First-principles data

compound  space group  system  theory  remark  result
neodymium tantalum oxide (NdTaO<sub>4</sub>)  P2<sub>1</sub>/c  -  r2SCAN shifted to the HSE06 gap  -  refractive index at 589 nm (at 39° from c) 2.10; refractive index at 589 nm (at 49° from a) 2.14; refractive index at 589 nm (along b) 2.14
double perovskite WCaSr<sub>2</sub>O<sub>6</sub>  P2<sub>1</sub>/c  600 K  r2SCAN  -  lattice thermal conductivity 1.6 W/(m K); isotopically pure lattice thermal conductivity 1.6 W/(m K); lattice thermal conductivity in 100 nm grains 1.4 W/(m K); lattice thermal diffusivity 0.56 mm²/s; isochoric heat capacity 2.81 MJ/(m³ K); heat capacity weighted anharmonic linewidth percent of frequency 7.8
Sn4Se5  I4/m  +4.5% shear strain between [100] and [001]  r2SCAN  -  mean distance to the nearest neighbour 2.806 Å; shortest distance from Sn to its first shell of neighbours 2.800 Å; longest distance from Sn to its first shell of neighbours 3.007 Å
GaMg<sub>2</sub>SbN<sub>4</sub>  Pmn2<sub>1</sub>  600 K  r2SCAN  -  frequency below which heat is carried in 100 nm grains (50%) 112 cm-1; frequency below which heat is carried in 100 nm grains (90%) 269 cm-1
copper mercury lead sulfide (Cu<sub>2</sub>HgPbS<sub>4</sub>)  I-42m  -  HSE06  -  lowest optical phonon at the zone centre (negative if imaginary) 46.84 cm⁻¹
Fe<sub>7</sub>Co intermetallic  Im-3m  (100) slab, sites: 1  RPA, on RPBE's structures  -  adsorption energy of H in the RPA -0.17 eV; adsorption energy of N in the RPA -0.77 eV; adsorption energy of H less that of N in the RPA 0.60 eV
B-terminated MgB<sub>2</sub>(0001)/Ag(111) interface  -  -  r2SCAN+rVV10  this method failed its lab check  work of separation 2.64 J/m²; work of adhesion (at most twice the metal's surface energy) 2.48 J/m²; contact angle 0 degrees
Pd<sub>2</sub>OF<sub>2</sub>  I4<sub>1</sub>/amd  -  HSE06  -  calculated least direct gap 2.92 eV; calculated band gap with spin-orbit coupling 2.90 eV
indium vanadium oxide (In<sub>3</sub>VO<sub>7</sub>)  R3m  biaxially strained by -2% in the (0001) plane  HSE06+BSE  -  binding energy of the lowest direct exciton 1.383 eV; energy of the lowest bright exciton 3.488 eV; refractive index at 589 nm with excitons 2.048
Sb<sub>2</sub>Te<sub>2</sub>O<sub>7</sub>  C2/m  -  HSE06  -  volume 17.2 Å³ per atom
C<sub>4</sub>Cl<sub>6</sub>  C2/m  -  TASK  -  mean electron mass 2.47 electron masses
Ag<sub>3</sub>Mo<sub>3</sub>O<sub>13</sub>As  P-1  -  time-dependent r2SCAN  -  main peak of electron energy loss by TDDFT 24.0 eV
C<sub>3</sub>H<sub>6</sub>N<sub>6</sub>O<sub>5</sub>  P2<sub>1</sub>/c  1.5 GPa  r2SCAN+D3(BJ)  doubtful  hole mass (harmonic mean over directions) 6.360 m_e
strontium indium sulfide (Sr<sub>5</sub>InS<sub>6</sub>)  C2/m  -  HSE06  -  sizes of the largest moments within atomic spheres (In) 0.31 μB
Ni<sub>4</sub>RuPt<sub>3</sub> intermetallic  C2/m  -  r2SCAN  -  elastic constant (C11) 339 GPa; elastic constant (C12) 180 GPa; elastic constant (C13) 139 GPa; elastic constant (C22) 328 GPa; elastic constant (C23) 182 GPa; elastic constant (C33) 365 GPa
4H-SiC  P6<sub>3</sub>mc  pair made of a P-for-C substitution and a Si vacancy defect (PC–VSi)  HSE06  P_C–v_Si(-1) can rearrange into a lower defect; P_C–v_Si can rearrange into a lower defect  net spin moment (charge -1) 0 μB